Si, H interstitial migration, 1+ charge state by RPA+ on HSE06's orbitals -> migration barrier (in all three dimensions) 0.51 eV